formula  symmetry  functional  remark  result
body-centered cubic molybdenum  -  revPBE  -  unit-cell volume 31.82 Å³; number of atoms in the cell 2; volume per atom 15.91 Å³
tetragonal Be2GePbP4  I-4  DFT-r2SCAN  -  unit-cell volume (Z = 2) 306.2 Å³
NiPtRu6  P4/nmm  SG4  -  unit-cell volume 211.4 Å³; number of atoms in the cell 16
Ge2C3  C2/m  GFN1-xTB (tight binding)  -  unit-cell volume (20 atoms) 226.4 Å³
CaF2  Fm-3m  r2SCANh  -  unit-cell volume (12 atoms) 160.3 Å³
monoclinic HfSn2GeO8  Cm  DFT-PBE  -  unit-cell volume (Z = 2) 322.1 Å³
BaFe2O3  I41/amd  DFT-HSE06  -  unit-cell volume 372.2 Å³; number of atoms in the cell 24
SnGe  P63/mmc  DFT (LDA)  -  unit-cell volume (4 atoms) 91.90 Å³
triclinic NaGdP2S6  P-1  DFT-r2SCAN  -  unit-cell volume (Z = 2) 460.0 Å³
GaAl2As2Sb  Imm2  r2SCAN+D4  -  unit-cell volume (Z = 2) 294.7 Å³
CsCeSiSe4  P212121  r2SCAN+rVV10  -  unit-cell volume (Z = 4) 865.8 Å³
rutile MnF2  P42/mnm  DFT-r2SCAN  -  unit-cell volume 78.06 Å³; number of formula units Z 2
monoclinic NbV2Mo  C2  DFT-r2SCAN  -  unit-cell volume (8 atoms) 120.2 Å³
Fr2CuAgTiS4  C222  PET-MAD-S 1.6+D3(BJ) (machine-learned potential)  -  unit-cell volume 487.2 Å³; number of formula units Z 2
tetragonal NbV2Au3  P4/mmm  MACE-MPA-0 (machine-learned potential)  -  unit-cell volume (6 atoms) 98.94 Å³; volume per atom 16.49 Å³
rhombohedral NbV2C2  R-3m  DFT-r2SCAN  -  unit-cell volume (hexagonal axes) 167.0 Å³; number of formula units Z 3; volume per atom 11.14 Å³
tetragonal YbMn2Pb2  I4/mmm  MACE-MPA-0 (machine-learned potential)  not the ground state  unit-cell volume (Z = 2) 243.1 Å³
trigonal Ba2SrAl2SnO9  P-3m1  PET-OMat-S (machine-learned potential)  -  unit-cell volume (Z = 1) 192.4 Å³
Ca4SO3Cl4  C2  r2SCAN+D3(BJ)  -  unit-cell volume (Z = 2) 501.9 Å³
orthorhombic Nb3C2  Cmcm  HISS  -  unit-cell volume (Z = 4) 246.0 Å³
monoclinic Cd3HgBeSTe4  Pm  DFT-HSE06  -  unit-cell volume (Z = 2) 612.6 Å³; volume per atom 30.63 Å³
trigonal MoRu2Pt2Al4  P3m1  DFT-PBEsol  -  unit-cell volume (Z = 1) 152.2 Å³
cubic ZrCoPtAl  F-43m  MACE-MPA-0 (machine-learned potential)  -  unit-cell volume (Z = 4) 248.0 Å³
L10 NiFe  P4/mmm  DFT-PBE  -  unit-cell volume (Z = 1) 22.75 Å³